Computed values

We ran DFT-r2SCAN on monoclinic AgMn4O8 (Cm) and found that its total spin moment is 1.00 μB per formula unit.
We ran DFT-PBEsol on tetragonal Ir2BeSi (P4/mmm) and found that its net magnetic moment is 0.00 μB/formula unit.
When monoclinic Sr2CuF8 (C2/m) is calculated with DFT-r2SCAN, the net moment per formula unit is 1.00 μB.
We ran DFT-r2SCAN on monoclinic Sr4PbTi3O12 (Cm) and found that its net magnetisation is 0.00 μB per formula unit.